With r2SCAN+rVV10 shifted to the HSE06 gap, we obtain for ZrAgRbBr6 (space group P-31c) an ordinary-ray index of refraction at a wavelength of 589 nm of 1.98 and a real part of the refractive index for E ∥ c at 589 nm of 1.92. With r2SCAN shifted to the HSE06 gap, we obtain for CuTeF6 (space group C2/c) a principal refractive index at 589 nm (30° from a) of 1.79, a principal refractive index at 589 nm (5° from b) of 1.94 and an index of refraction at 589 nm for light polarized 34° from the c-axis of 1.96. With r2SCAN+rVV10 shifted to the HSE06 gap, we obtain for Ba2LaAg5Se6 (space group C2/m) a principal refractive index at 589 nm (34° from a) of 2.91, a refractive index for 589 nm light polarised parallel to the b-axis of 2.95 and an index of refraction at 589 nm for light polarized 37° from the c-axis of 2.99. Calculations on Gd2BaTe4 (space group Pnma) with r2SCAN+rVV10 shifted to the HSE06 gap yield a refractive index along the a axis at 589 nm of 3.20, a refractive index for 589 nm light polarised parallel to the b-axis of 3.35 and a real part of the refractive index for E ∥ c at 589 nm of 3.30. Calculations on MnCuLa2Sr2O8 (space group C2/m) with r2SCAN+U shifted to the HSE06 gap yield a refractive index nearly perpendicular to (100) at a wavelength of 589 nm of 2.28, an index of refraction at 589 nm for light polarized 4° from the c-axis of 2.82 and a refractive index for 589 nm light polarised parallel to the b-axis of 3.34. With r2SCAN+U shifted to the HSE06 gap, we obtain for BaMnP2O8 (space group P-3) an ordinary-ray index of refraction at a wavelength of 589 nm of 1.98 and a real part of the refractive index for E ∥ c at 589 nm of 2.00. Calculations on Ag3NpCl7 (space group Cm) with r2SCAN+rVV10 shifted to the HSE06 gap yield a principal refractive index at 589 nm (62° from a) of 2.00, a refractive index for 589 nm light polarised parallel to the b-axis of 2.05 and an index of refraction at 589 nm for light polarized 17° from the c-axis of 2.06. Calculations on TaO(PO4) (space group Pnma) with r2SCAN shifted to the HSE06 gap yield a refractive index along the a axis at 589 nm of 1.80, a refractive index for 589 nm light polarised parallel to the b-axis of 1.86 and a real part of the refractive index for E ∥ c at 589 nm of 1.82. Calculations on Li2TlAlTe4 (space group I-4) with r2SCAN+rVV10 shifted to the HSE06 gap yield an ordinary-ray index of refraction at a wavelength of 589 nm of 3.60 and a real part of the refractive index for E ∥ c at 589 nm of 3.81. Calculations on CsAlTe3 (space group P21/c) with r2SCAN+rVV10 shifted to the HSE06 gap yield a principal refractive index at 589 nm (16° from a) of 2.47, a refractive index for 589 nm light polarised parallel to the b-axis of 2.70 and an index of refraction at 589 nm for light polarized 29° from the c-axis of 2.98. Calculations on BeAg2SiSe4 (space group I-4) with r2SCAN shifted to the HSE06 gap yield an ordinary-ray index of refraction at a wavelength of 589 nm of 2.78 and a real part of the refractive index for E ∥ c at 589 nm of 2.71. Calculations on SrRa3Te4 (space group Cmmm) with r2SCAN+rVV10 shifted to the HSE06 gap yield a refractive index along the a axis at 589 nm of 2.49, a refractive index for 589 nm light polarised parallel to the b-axis of 2.49 and a real part of the refractive index for E ∥ c at 589 nm of 2.48.